Simulation summary

Calculations on KNaMgCl4 (P21/m) with r²SCAN+rVV10 yield an electron density of states mass of 0.43 m_e, an effective density of conduction states at 300 K of 7.1e+18 per cm³, a distance to the next conduction band of 1.60 eV, a hole mass of 2.4 m_e, a hole density of states mass of 6.8 m_e and an effective density of valence states at 300 K of 4.4e+20 per cm³. Calculations on Fr2RbBr3 (P-3m1) with r²SCAN+rVV10 yield an electron density of states mass of 0.35 m_e, an effective density of conduction states at 300 K of 5.2e+18 per cm³, a distance to the next conduction band of 1.32 eV, a hole mass of 5.8 m_e, a hole density of states mass of 17 m_e and an effective density of valence states at 300 K of 1.8e+21 per cm³. Calculations on orthorhombic GeS2 (Fdd2) with r²SCAN+rVV10 yield an electron density of states mass of 3.7 m_e, an effective density of conduction states at 300 K of 1.8e+20 per cm³, a distance to the next conduction band of 0.06 eV, a hole mass of 7.8 m_e, a hole density of states mass of 9.4 m_e and an effective density of valence states at 300 K of 7.2e+20 per cm³. Calculations on KHf2(AsO4)3 (R-3c) with r2SCAN yield an electron density of states mass of 0.54 m_e, an effective density of conduction states at 300 K of 1e+19 per cm³, a distance to the next conduction band of 0.38 eV, a hole mass of 2.5 m_e, a hole density of states mass of 2.7 m_e and an effective density of valence states at 300 K of 1.1e+20 per cm³. With r²SCAN+rVV10, we obtain for K3Ce2NpSe6 (C2/m) an electron density of states mass of 2.9 m_e, an effective density of conduction states at 300 K of 1.2e+20 per cm³, a distance to the next conduction band of its spin of 0.00 eV, a distance to the conduction bottom of the other spin of 0.28 eV, a hole density of states mass of 17 m_e and an effective density of valence states at 300 K of 1.8e+21 per cm³. Calculations on BaTi4N6 (Cmcm) with r2SCAN yield an electron density of states mass of 2.0 m_e, an effective density of conduction states at 300 K of 7.1e+19 per cm³, a distance to the next conduction band of 0.00 eV, a hole mass of 1.2 m_e, a hole density of states mass of 2.3 m_e and an effective density of valence states at 300 K of 8.9e+19 per cm³. Calculations on Cu2FeInSe4 (I-42m) with r2SCAN yield an electron density of states mass of 2.7 m_e, an effective density of conduction states at 300 K of 1.1e+20 per cm³, a distance to the next conduction band of its spin of 0.03 eV, a hole mass of 1.1 m_e, a hole density of states mass of 1.5 m_e and an effective density of valence states at 300 K of 4.4e+19 per cm³. Calculations on FrCrF6 (C2/m) with r²SCAN+U yield an electron density of states mass of 20 m_e, an effective density of conduction states at 300 K of 2.2e+21 per cm³, a distance to the next conduction band of its spin of 0.00 eV, a distance to the conduction bottom of the other spin of 0.84 eV, a hole mass of 23 m_e and a hole density of states mass of 16 m_e.